Simulation summary

bismuth oxysulfide (Bi$_{2}$O$_{2}$S) in I4/mmm, n-type conduction by HSE06 + SOC -> Seebeck coefficient at 300 K and a carrier concentration of 1e+18 cm⁻³ -308 uV/K, Seebeck coefficient at 300 K and a carrier concentration of 1e+19 cm⁻³ -132 uV/K, Seebeck coefficient at 300 K and a carrier concentration of 1e+20 cm⁻³ -38 uV/K
ordered Ba$_{1.5}$Sr$_{0.5}$SnO$_{3}$ in P-3m1, n-type conduction by r²SCAN + SOC -> Seebeck coefficient at 300 K and a carrier concentration of 1e+18 cm⁻³ -502 uV/K, Seebeck coefficient at 300 K and a carrier concentration of 1e+19 cm⁻³ -306 uV/K, Seebeck coefficient at 300 K and a carrier concentration of 1e+20 cm⁻³ -131 uV/K, Seebeck coefficient at 300 K and a carrier concentration of 1e+21 cm⁻³ -58 uV/K
CaZrV2O8 in I-4m2, electrons by HSE06 + SOC -> Seebeck coefficient at 300 K and a carrier concentration of 1e+18 cm⁻³ -485 uV/K, Seebeck coefficient at 300 K and a carrier concentration of 1e+19 cm⁻³ -290 uV/K, Seebeck coefficient at 300 K and a carrier concentration of 1e+20 cm⁻³ -118 uV/K, Seebeck coefficient at 300 K and a carrier concentration of 1e+21 cm⁻³ -30 uV/K
BaYF$_{5}$ in C2/c, n-type conduction by HSE06 + SOC -> Seebeck coefficient at 300 K and a carrier concentration of 1e+18 cm⁻³ -493 uV/K, Seebeck coefficient at 300 K and a carrier concentration of 1e+19 cm⁻³ -303 uV/K, Seebeck coefficient at 300 K and a carrier concentration of 1e+20 cm⁻³ -165 uV/K, Seebeck coefficient at 300 K and a carrier concentration of 1e+21 cm⁻³ -98 uV/K
CaIr$_{2}$Ge$_{2}$ in I4/mmm, n-type conduction by r²SCAN + SOC (remark: The undoped crystal's own electrons and holes change the coefficient by 10 μV/K or more up to 10²¹ per cm³ at 300 K, up to 10²¹ at 600 K and up to 10²¹ at 900 K, and the second set's often at heavier doping and lower temperature too. Those values hang on the overlap, and on giving electrons and holes the same relaxation time) -> Seebeck coefficient at 300 K and a carrier concentration of 1e+18 cm⁻³ -1 uV/K, Seebeck coefficient at 300 K and a carrier concentration of 1e+19 cm⁻³ -1 uV/K, Seebeck coefficient at 300 K and a carrier concentration of 1e+20 cm⁻³ -1 uV/K, Seebeck coefficient at 300 K and a carrier concentration of 1e+21 cm⁻³ -1 uV/K
TaVO5 in P21/c, holes by hybrid DFT (HSE06) -> Seebeck coefficient at 300 K and a carrier concentration of 1e+18 cm⁻³ 691 uV/K, Seebeck coefficient at 300 K and a carrier concentration of 1e+19 cm⁻³ 493 uV/K, Seebeck coefficient at 300 K and a carrier concentration of 1e+20 cm⁻³ 296 uV/K, Seebeck coefficient at 300 K and a carrier concentration of 1e+21 cm⁻³ 109 uV/K
Sr2ZnTe2F2 in P-4m2, electrons by HSE06 + SOC -> Seebeck coefficient at 300 K and a carrier concentration of 1e+18 cm⁻³ -327 uV/K, Seebeck coefficient at 300 K and a carrier concentration of 1e+19 cm⁻³ -148 uV/K, Seebeck coefficient at 300 K and a carrier concentration of 1e+20 cm⁻³ -50 uV/K, Seebeck coefficient at 300 K and a carrier concentration of 1e+21 cm⁻³ -66 uV/K
β-digallium triselenide, valence-band holes by HSE06 + SOC -> Seebeck coefficient at 300 K and a carrier concentration of 1e+18 cm⁻³ 483 uV/K, Seebeck coefficient at 300 K and a carrier concentration of 1e+19 cm⁻³ 291 uV/K, Seebeck coefficient at 300 K and a carrier concentration of 1e+20 cm⁻³ 131 uV/K, Seebeck coefficient at 300 K and a carrier concentration of 1e+21 cm⁻³ 50 uV/K
ordered CdTe$_{0.25}$Se$_{0.25}$S$_{0.5}$ in I-42m, valence-band holes by r²SCAN + SOC (remark: The undoped crystal's own electrons and holes change the coefficient by 10 μV/K or more up to 10¹⁸ per cm³ at 900 K, and the second set's often at heavier doping and lower temperature too. Those values hang on the gap, and on giving electrons and holes the same relaxation time. r2SCAN usually makes a gap too narrow. HSE06 gives these bands a gap of 1.44 eV) -> Seebeck coefficient at 300 K and a carrier concentration of 1e+18 cm⁻³ 454 uV/K, Seebeck coefficient at 300 K and a carrier concentration of 1e+19 cm⁻³ 272 uV/K, Seebeck coefficient at 300 K and a carrier concentration of 1e+20 cm⁻³ 140 uV/K, Seebeck coefficient at 300 K and a carrier concentration of 1e+21 cm⁻³ 53 uV/K
Ti$_{2}$Pt$_{2}$InBi in I-42d, n-type conduction by r²SCAN + SOC (remark: The undoped crystal's own electrons and holes change the coefficient by 10 μV/K or more up to 10¹⁸ per cm³ at 600 K and up to 10²⁰ at 900 K, and the second set's often at heavier doping and lower temperature too. Those values, of which some even have their sign reversed, hang on the gap, and on giving electrons and holes the same relaxation time) -> Seebeck coefficient at 300 K and a carrier concentration of 1e+18 cm⁻³ -694 uV/K, Seebeck coefficient at 300 K and a carrier concentration of 1e+19 cm⁻³ -496 uV/K, Seebeck coefficient at 300 K and a carrier concentration of 1e+20 cm⁻³ -302 uV/K, Seebeck coefficient at 300 K and a carrier concentration of 1e+21 cm⁻³ -126 uV/K
Cu$_{3}$AsSeS$_{3}$ in Cm, valence-band holes by r²SCAN + SOC (remark: The undoped crystal's own electrons and holes change the coefficient by 10 μV/K or more up to 10²⁰ per cm³ at 300 K, up to 10²¹ at 600 K and up to 10²¹ at 900 K, and the second set's often at heavier doping and lower temperature too. Those values hang on the overlap, and on giving electrons and holes the same relaxation time. r2SCAN can close a real gap. HSE06 gives these bands a gap of 0.39 eV) -> Seebeck coefficient at 300 K and a carrier concentration of 1e+18 cm⁻³ 34 uV/K, Seebeck coefficient at 300 K and a carrier concentration of 1e+19 cm⁻³ 36 uV/K, Seebeck coefficient at 300 K and a carrier concentration of 1e+20 cm⁻³ 53 uV/K, Seebeck coefficient at 300 K and a carrier concentration of 1e+21 cm⁻³ 56 uV/K
SrTiN$_{2}$ in P4/nmm, n-type conduction by HSE06 + SOC -> Seebeck coefficient at 300 K and a carrier concentration of 1e+18 cm⁻³ -468 uV/K, Seebeck coefficient at 300 K and a carrier concentration of 1e+19 cm⁻³ -270 uV/K, Seebeck coefficient at 300 K and a carrier concentration of 1e+20 cm⁻³ -83 uV/K
Ga$_{3}$AsS$_{3}$ in Cm, valence-band holes by r²SCAN + SOC -> Seebeck coefficient at 300 K and a carrier concentration of 1e+18 cm⁻³ 555 uV/K, Seebeck coefficient at 300 K and a carrier concentration of 1e+19 cm⁻³ 358 uV/K, Seebeck coefficient at 300 K and a carrier concentration of 1e+20 cm⁻³ 172 uV/K, Seebeck coefficient at 300 K and a carrier concentration of 1e+21 cm⁻³ 35 uV/K
SiAsS in P-1, n-type conduction by r²SCAN + SOC -> Seebeck coefficient at 300 K and a carrier concentration of 1e+18 cm⁻³ -532 uV/K, Seebeck coefficient at 300 K and a carrier concentration of 1e+19 cm⁻³ -335 uV/K, Seebeck coefficient at 300 K and a carrier concentration of 1e+20 cm⁻³ -152 uV/K, Seebeck coefficient at 300 K and a carrier concentration of 1e+21 cm⁻³ -40 uV/K
Ca$_{2}$InAlS$_{5}$ in Cmc2$_{1}$, n-type conduction by r²SCAN + SOC -> Seebeck coefficient at 300 K and a carrier concentration of 1e+18 cm⁻³ -567 uV/K, Seebeck coefficient at 300 K and a carrier concentration of 1e+19 cm⁻³ -370 uV/K, Seebeck coefficient at 300 K and a carrier concentration of 1e+20 cm⁻³ -182 uV/K, Seebeck coefficient at 300 K and a carrier concentration of 1e+21 cm⁻³ -40 uV/K
Rb2AgNbS4 in Fddd, electrons by r²SCAN + SOC -> Seebeck coefficient at 300 K and a carrier concentration of 1e+18 cm⁻³ -713 uV/K, Seebeck coefficient at 300 K and a carrier concentration of 1e+19 cm⁻³ -515 uV/K, Seebeck coefficient at 300 K and a carrier concentration of 1e+20 cm⁻³ -317 uV/K, Seebeck coefficient at 300 K and a carrier concentration of 1e+21 cm⁻³ -121 uV/K
Al$_{2}$GeS in I-42d, valence-band holes by r²SCAN + SOC -> Seebeck coefficient at 300 K and a carrier concentration of 1e+18 cm⁻³ 606 uV/K, Seebeck coefficient at 300 K and a carrier concentration of 1e+19 cm⁻³ 410 uV/K, Seebeck coefficient at 300 K and a carrier concentration of 1e+20 cm⁻³ 230 uV/K, Seebeck coefficient at 300 K and a carrier concentration of 1e+21 cm⁻³ 117 uV/K
ordered Cd$_{0.75}$Zn$_{0.25}$Te in P-43m, n-type conduction by r²SCAN + SOC -> Seebeck coefficient at 300 K and a carrier concentration of 1e+18 cm⁻³ -201 uV/K, Seebeck coefficient at 300 K and a carrier concentration of 1e+19 cm⁻³ -66 uV/K
MgZn2Se3 in Cc, holes by HSE06 + SOC -> Seebeck coefficient at 300 K and a carrier concentration of 1e+18 cm⁻³ 526 uV/K, Seebeck coefficient at 300 K and a carrier concentration of 1e+19 cm⁻³ 330 uV/K, Seebeck coefficient at 300 K and a carrier concentration of 1e+20 cm⁻³ 151 uV/K, Seebeck coefficient at 300 K and a carrier concentration of 1e+21 cm⁻³ 51 uV/K
MgAlON in Pca2$_{1}$, n-type conduction by HSE06 + SOC -> Seebeck coefficient at 300 K and a carrier concentration of 1e+18 cm⁻³ -352 uV/K, Seebeck coefficient at 300 K and a carrier concentration of 1e+19 cm⁻³ -167 uV/K, Seebeck coefficient at 300 K and a carrier concentration of 1e+20 cm⁻³ -47 uV/K
K$_{2}$CdPb in Cmcm, valence-band holes by HSE06 + SOC -> Seebeck coefficient at 300 K and a carrier concentration of 1e+18 cm⁻³ 609 uV/K, Seebeck coefficient at 300 K and a carrier concentration of 1e+19 cm⁻³ 415 uV/K, Seebeck coefficient at 300 K and a carrier concentration of 1e+20 cm⁻³ 223 uV/K, Seebeck coefficient at 300 K and a carrier concentration of 1e+21 cm⁻³ 75 uV/K
chopinite trimagnesium phosphate in P2$_{1}$/c, valence-band holes by r²SCAN + SOC (remark: The holes are so heavy that they may hop rather than move in bands, which the calculation assumes) -> Seebeck coefficient at 300 K and a carrier concentration of 1e+18 cm⁻³ 800 uV/K, Seebeck coefficient at 300 K and a carrier concentration of 1e+19 cm⁻³ 602 uV/K, Seebeck coefficient at 300 K and a carrier concentration of 1e+20 cm⁻³ 403 uV/K, Seebeck coefficient at 300 K and a carrier concentration of 1e+21 cm⁻³ 204 uV/K
SrBiGaO$_{5}$ in C2/c, valence-band holes by r²SCAN + SOC -> Seebeck coefficient at 300 K and a carrier concentration of 1e+18 cm⁻³ 733 uV/K, Seebeck coefficient at 300 K and a carrier concentration of 1e+19 cm⁻³ 535 uV/K, Seebeck coefficient at 300 K and a carrier concentration of 1e+20 cm⁻³ 336 uV/K, Seebeck coefficient at 300 K and a carrier concentration of 1e+21 cm⁻³ 137 uV/K
lutetium pyrogermanate (Lu$_{2}$Ge$_{2}$O$_{7}$) in C2/m, n-type conduction by HSE06 + SOC -> Seebeck coefficient at 300 K and a carrier concentration of 1e+18 cm⁻³ -378 uV/K, Seebeck coefficient at 300 K and a carrier concentration of 1e+19 cm⁻³ -190 uV/K, Seebeck coefficient at 300 K and a carrier concentration of 1e+20 cm⁻³ -57 uV/K